Within SCAN, zincblende zinc oxide (remark: doubtful: it includes the strain energy of another functional's geometry) is found to have an energy difference ΔE with respect to the wurtzite phase of 8.06 meV atom⁻¹.
Within PET-OMat-S (machine-learned potential), cubic zinc telluride [F-43m] is found to have an energy difference ΔE with respect to the wurtzite phase of -1.69 meV atom⁻¹.